{"formula": "tetragonal BaZrN2(001) deposited on hexagonal InGaO3(11-20)", "xc": "r2SCAN+rVV10 with HSE06 band edges", "band offset VBM(BaZrN2) − VBM(InGaO3) [eV]": 1.07, "band offset CBM(BaZrN2) − CBM(InGaO3) [eV]": -0.25}
{"formula": "monoclinic Ge4Ni2Zr3", "sg": "C2/m", "xc": "DFT (r2SCAN)", "average Bader volume of Zr [Å³]": 14.7, "average Bader volume of Ni [Å³]": 13.3, "average Bader volume of Ge [Å³]": 19.3}
{"formula": "Rh4PdPt4", "sg": "I4/mmm", "xc": "DFT (r2SCAN)", "size of the spin moment per rhodium atom with spin-orbit interaction included [μB]": 0.95, "size of the spin moment per palladium atom with spin-orbit interaction included [μB]": 0.41, "size of the spin moment per platinum atom with spin-orbit interaction included [μB]": 0.35, "total spin mag. moment incl. SO coupling [μB per formula unit]": 5.41}
{"formula": "pyrite-type IrO2", "xc": "DFT (r2SCAN)", "size of the spin moment per iridium atom with spin-orbit interaction included [μB]": 0.20, "total spin mag. moment incl. SO coupling [μB per formula unit]": 0.46}
{"formula": "alpha-cristobalite GeO2", "sg": "P4_12_12", "xc": "DFT-LDA", "softest optical mode frequency at q = 0 (negative if unstable) [cm^-1]": 77.20}
{"formula": "B2 MoW", "case": "neutral missing Mo atom (V_Mo), 32-atom cell, Mo-rich", "xc": "r2SCAN+SOC", "remark": "doubtful", "formation energy [eV]": 3.52}
{"formula": "tetragonal Cl4Cs2Mg", "sg": "I4/mmm", "xc": "r2SCAN+rVV10", "theoretical density [g cm⁻³]": 3.35, "energy above the convex hull of competing phases [meV/atom]": 1, "cohesive energy (E_coh) [eV per atom]": 3.58}
{"formula": "monoclinic B6Nd2Re3", "sg": "C2/c", "xc": "DFT (r2SCAN)", "elastic stiffness constant C44 [GPa]": 126, "elastic stiffness constant C55 [GPa]": 139, "elastic stiffness constant C66 [GPa]": 115, "elastic stiffness constant C15 [GPa]": 38.5, "elastic stiffness constant C25 [GPa]": -6.6, "elastic stiffness constant C35 [GPa]": -2.0}
{"formula": "rhombohedral C21H30AuF6Sb", "sg": "R3", "xc": "r2SCAN+rVV10", "mh* (ab plane) [m0]": 6.0, "m*h,∥c [m0]": 15}
{"formula": "monoclinic BrINbO", "sg": "C2", "xc": "r2SCAN+rVV10 shifted to the HSE06 gap", "refractive index extrapolated to infinite wavelength": 2.53, "ion-clamped dielectric constant": 6.38, "589 nm refractive index": 3.01, "birefringence in the long-wavelength limit": 0.435, "birefringence (λ = 589 nm)": 0.975, "direct absorption onset at α = 1 μm⁻¹ [eV]": 2.07}
{"formula": "hexagonal Dy2O3", "case": "Co interstitial (Co_i)", "xc": "r2SCAN, against HSE06's band edges", "remark": "4f levels left out", "depth of the donor charge transition level from the CBM [eV]": 0.70, "acceptor ionization energy ΔEA from the valence band edge [eV]": 5.39, "energy separation between the deepest defect level and the nearest band edge [eV]": 2.25}
{"formula": "tetragonal IrNb2V", "sg": "P4_2/mmc", "xc": "DFT (r2SCAN)", "free-carrier plasma energy without interband screening [eV]": 3.54, "lowest unscreened intraband plasma energy over electric-field directions [eV]": 2.89, "lowest bulk plasmon energy [eV]": 16.29, "−Re(ε)/Im(ε) at a wavelength of 633 nm": 0.12, "solar absorptance αs (opaque) [%]": 34, "T_lum (film thickness 10 nm) [%]": 12}